* intermetallic BaPtCu [P6̄m2, hexagonal]: LDA conventional cell volume 69.24 Å³, number of atoms in the cell 3
* uranium osmium boride UOs₄B₄ [I4₁/acd, tetragonal]: r2SCAN conventional cell volume (72 atoms) 856.8 Å³
* dipotassium peroxide [P6̄m2, hexagonal]: SCAN conventional cell volume 72.63 Å³, number of atoms in the cell 4, volume per atom 18.16 Å³
* CaWO4 [P2/c]: r2SCAN+U conventional cell volume (12 atoms) 153.4 Å³
* cesium indium phosphide CsIn₂P [I4₁/amd, tetragonal]: r2SCAN conventional cell volume 750.9 Å³, number of formula units Z 4
* Ca1 Mg2 N6 Na2 Si2 Sr1 [C2, monoclinic]: MACE-MPA-0+D3(BJ) (machine-learned potential) conventional cell volume 353.3 Å³, number of formula units Z 2
* BaSb2O6 [P-31m]: CHGNet 0.3.0 (machine-learned potential) conventional cell volume 146.1 Å³, number of formula units Z 1, volume per atom 16.24 Å³
* carborundum [P6̄m2, hexagonal]: GFN1-xTB (tight binding) conventional cell volume (4 atoms) 63.89 Å³
* V₂Si₂O₈(OH)₂·H₂O [P2₁2₁2, orthorhombic]: r2SCAN+U+rVV10 conventional cell volume (Z = 2) 398.6 Å³
* B2 O5 Sr1 Zn1 [C2, monoclinic]: HSE06 conventional cell volume 217.1 Å³, number of atoms in the cell 18
* trirutile-type magnesium ditantalate: PBEsol conventional cell volume (18 atoms) 205.0 Å³
* vacancy-ordered double perovskite cesium chlorostannate: SevenNet-0 (machine-learned potential) conventional cell volume 1250 Å³, number of atoms in the cell 36
* barium nickel oxide BaNiO₂ [P4/nmm, tetragonal]: r2SCAN+U conventional cell volume (Z = 2) 118.8 Å³
* Ac1 B1 Li2 S4 [I4̄2m, tetragonal]: PBEsol conventional cell volume 293.8 Å³, number of atoms in the cell 16
* ScAlN2 [C2/m]: BLYP conventional cell volume 195.3 Å³, number of formula units Z 4
* intermetallic W₂Ir₃Co₃ [P6̄m2, hexagonal]: r2SCAN conventional cell volume 106.7 Å³, number of formula units Z 1
* Li2TiO3 [C2/c]: PET-OMat-S+D3(BJ) (machine-learned potential) conventional cell volume 203.2 Å³, number of atoms in the cell 24
* Rb2Ce2Te5 [Cmce]: r2SCAN+rVV10 conventional cell volume 1299 Å³, number of formula units Z 4
* lead zirconium titanium oxide Pb₃ZrTi₂O₉ [Pmm2, orthorhombic]: LDA conventional cell volume (15 atoms) 193.3 Å³
* FeCoO2 [P4/mmm]: PBEsol (remark: not the ground state) conventional cell volume 37.43 Å³, number of atoms in the cell 4
* intermetallic ScZr₂Bi [Cmcm, orthorhombic]: r2SCAN conventional cell volume 390.2 Å³, number of formula units Z 4
* lithium manganese chloride Li₂MnCl₄ [I4̄2m, tetragonal]: LDA conventional cell volume 297.5 Å³, number of formula units Z 2
* bismuth copper oxide Bi₅Cu₂O₁₂ [C2/m, monoclinic]: r2SCAN+U conventional cell volume (Z = 2) 508.8 Å³
* intermetallic HfCu₂In [Fm3̄m, cubic]: BLYP conventional cell volume (16 atoms) 273.5 Å³